At the LDA level, TiZrVTe₆ (Cm) (remark: another spin order may be lower) shows a magnetic moment of 1.37 μB/formula unit. According to r2SCAN, YMn₂SiN (Cmcm) has a total spin moment of 0.00 μB/formula unit. At the HSE06 level, Co₃GeO₄ (I4̄2m) (remark: another spin order may be lower) shows a total magnetic moment per formula unit of 7.36 μB. According to vdW-DF, BaNiF₄ (barium nickel fluoride) (Cmc2₁) (remark: other calculations of this phase find no net moment) has a magnetic moment of 2.00 μB/formula unit.